## trigonal Hf₆N in P3̄1m, #162
DFT-r2SCAN results
isochoric heat capacity (50 K): 65.1 J/(mol K)
isochoric heat capacity (100 K): 119.0 J/(mol K)
isochoric heat capacity (200 K): 150.5 J/(mol K)
isochoric heat capacity (298 K): 161.7 J/(mol K)
isochoric heat capacity (600 K): 170.8 J/(mol K)
isochoric heat capacity (1000 K): 172.9 J/(mol K)